First-principles data

According to r2SCAN+rVV10, Fddd RuAl2(111) on R-3 MnTiO3(0001) has a separation work of 1.79 J/m2, a minimum interfacial distance of 1.86 Å and an interface dipole potential step ΔV of 1.63 eV.

According to r2SCAN+rVV10, I4/mcm Ta₅Si₃(211) on a R3̄m RbSmS₂(101̄4) substrate (remark: this method failed a lab check: work of separation) has a separation work of 1.22 J/m2.

According to r2SCAN+rVV10, Cmcm VB(010) on a Fm3̄m ThN(100) substrate has a separation work of 2.57 J/m2, a minimum interfacial distance of 2.03 Å and a contact potential difference of 2.08 eV.

According to r2SCAN+rVV10, I4/mmm In(101) on a C2/c Ta₂O₅(100) substrate (remark: this method failed a lab check: work of separation) has a separation work of 0.46 J/m2.